Task: estimate the DFT-HSE06 result for RbAcTe2 [P6_3/mmc].
Answer: unit-cell volume 351.5 Å³ and number of atoms in the cell 8